Calculated properties

[PBE0@PBE] MgPbSSe (space group R3m): computed minimum direct energy gap = 2.253 eV
[r2SCAN+rVV10] ullmannite-type IrSbSe (space group P213): average volume per atom = 19.9 A^3/atom